{"formula": "FeBe2Si", "sg": "F-43m, No. 216", "xc": "DFT (r2SCAN)", "volume of the conventional unit cell [Å³]": 153.3, "number of atoms in the cell": 16, "volume per atom [Å³]": 9.580}
{"formula": "Na7NbO6", "sg": "R3, No. 146", "xc": "DFT (PBEsol)", "volume of the conventional unit cell (hexagonal axes) [Å³]": 546.7, "number of atoms in the cell": 42, "volume per atom [Å³]": 13.02}
{"formula": "BaTaMoP2", "sg": "I-4m2, No. 119", "xc": "DFT (r2SCAN)", "volume of the conventional unit cell (Z = 2) [Å³]": 214.7}
{"formula": "HfZrTiN3", "sg": "P3m1, No. 156", "xc": "DFT (LDA)", "volume of the conventional unit cell (Z = 1) [Å³]": 64.15}
{"formula": "IrNi", "sg": "R-3m, No. 166", "xc": "DFT (PBEsol)", "volume of the conventional unit cell (hexagonal axes) [Å³]": 74.70, "number of formula units Z": 3}
{"formula": "Pd3VTe4", "sg": "R3m, No. 160", "xc": "r²SCAN+rVV10", "volume of the conventional unit cell (hexagonal axes) [Å³]": 635.8, "number of formula units Z": 3, "volume per atom [Å³]": 26.49}
{"formula": "In4PbS3", "sg": "I4/mmm, No. 139", "xc": "r²SCAN+SOC", "volume of the conventional unit cell [Å³]": 385.8, "number of atoms in the cell": 16}
{"formula": "SnICl", "sg": "P21/c, No. 14", "xc": "rev-vdW-DF2", "volume of the conventional unit cell [Å³]": 381.4, "number of formula units Z": 4}
{"formula": "Sc2GaAlN4", "sg": "Cm, No. 8", "xc": "DFT (LDA)", "volume of the conventional unit cell [Å³]": 157.8, "number of atoms in the cell": 16}
{"formula": "InBY4Sb6", "sg": "Cm, No. 8", "xc": "DFT (r2SCAN)", "volume of the conventional unit cell (Z = 2) [Å³]": 797.1}
{"formula": "Fr2AgScBr2Cl4", "sg": "I4/mmm, No. 139", "xc": "DFT (PBEsol)", "volume of the conventional unit cell [Å³]": 590.0, "number of formula units Z": 2}
{"formula": "Rb3CuF5", "sg": "I4/mcm, No. 140", "xc": "DFT (r2SCAN)", "volume of the conventional unit cell [Å³]": 676.8, "number of formula units Z": 4}
{"formula": "K2RuTaO6", "sg": "Cmmm", "xc": "DFT (r2SCAN)", "volume of the conventional unit cell (40 atoms) [Å³]": 487.6}
{"formula": "Ta3Te2", "sg": "I4/mmm, No. 139", "xc": "r²SCAN+rVV10", "volume of the conventional unit cell [Å³]": 223.4, "number of atoms in the cell": 10}
{"formula": "tetragonal TlInTe2", "sg": "I4/mcm, No. 140", "xc": "r²SCAN+rVV10", "volume of the conventional unit cell (Z = 4) [Å³]": 524.6}
{"formula": "ZrMnZn11", "sg": "C2/m", "xc": "DFT (r2SCAN)", "volume of the conventional unit cell (26 atoms) [Å³]": 381.9}
{"formula": "AgScGeO4", "sg": "I-4, No. 82", "xc": "hybrid DFT (HSE06)", "volume of the conventional unit cell [Å³]": 231.8, "number of formula units Z": 2}
{"formula": "Ni5AlTe2", "sg": "I4/mmm, No. 139", "xc": "r²SCAN+rVV10", "volume of the conventional unit cell [Å³]": 256.8, "number of atoms in the cell": 16}
{"formula": "Li2SiSSe2", "sg": "Cmc21, No. 36", "xc": "DFT (PBEsol)", "volume of the conventional unit cell [Å³]": 512.9, "number of formula units Z": 4, "volume per atom [Å³]": 21.37}
{"formula": "Mg4GeS5", "sg": "I4", "xc": "DFT (r2SCAN)", "volume of the conventional unit cell [Å³]": 364.4, "number of formula units Z": 2}
{"formula": "CsRb5Au2Br4", "sg": "C2/m, No. 12", "xc": "MACE-MPA-0 (machine-learned potential)", "volume of the conventional unit cell [Å³]": 1040, "number of atoms in the cell": 24}
{"formula": "KSr(CO3)F", "sg": "P-6m2, No. 187", "xc": "DFT (r2SCAN)", "volume of the conventional unit cell (Z = 1) [Å³]": 112.3, "volume per atom [Å³]": 16.04}
{"formula": "CrFe2ScN", "sg": "P4/mmm", "xc": "DFT (PBEsol)", "volume of the conventional unit cell [Å³]": 55.09, "number of formula units Z": 1}
{"formula": "Cd3HgSSe3", "sg": "Amm2, No. 38", "xc": "DFT (LDA)", "volume of the conventional unit cell [Å³]": 418.9, "number of atoms in the cell": 16}
{"formula": "Mn4N", "sg": "Pm-3m, No. 221", "xc": "AM05", "volume of the conventional unit cell [Å³]": 49.78, "number of atoms in the cell": 5}
{"formula": "CaCdF4", "sg": "P4/mmm, No. 123", "xc": "DFT (PBEsol)", "volume of the conventional unit cell (Z = 1) [Å³]": 79.37, "volume per atom [Å³]": 13.23}
{"formula": "CaP2O6", "sg": "Cc, No. 9", "xc": "DFT (r2SCAN)", "volume of the conventional unit cell (144 atoms) [Å³]": 1846, "volume per atom [Å³]": 12.82}
{"formula": "BiTaO4", "sg": "Cmc21, No. 36", "xc": "DFT (PBEsol)", "volume of the conventional unit cell [Å³]": 330.7, "number of formula units Z": 4}
{"formula": "Hf3SnO8", "sg": "C2/c, No. 15", "xc": "DFT (LDA)", "volume of the conventional unit cell (Z = 4) [Å³]": 511.5}
{"formula": "AgCu2SbS4", "sg": "I-42m, No. 121", "xc": "B1WC", "volume of the conventional unit cell [Å³]": 324.1, "number of formula units Z": 2}
{"formula": "AgPb4O4Cl", "sg": "P4/n, No. 85", "xc": "rev-vdW-DF2", "volume of the conventional unit cell [Å³]": 429.1, "number of atoms in the cell": 20}
{"formula": "Cu2HgGeSeTe3", "sg": "Cm, No. 8", "xc": "DFT (PBEsol)", "volume of the conventional unit cell (Z = 2) [Å³]": 426.7, "volume per atom [Å³]": 26.67}